First-principles data

According to r2SCAN, LiMg2B in P-3m1 has a magnetic moment per formula unit of 0.00 μB.

According to HISS, CoFe6Pt in No. 187 (remark: not the ground state) has a magnetic moment per formula unit of 21.55 μB.

At the r2SCAN+rVV10 level, As2ClNaO3 in No. 183 shows a magnetic moment per formula unit of 0.00 μB.

According to r2SCAN+rVV10, CTeY2 in No. 194 has a magnetic moment per formula unit of 0.00 μB.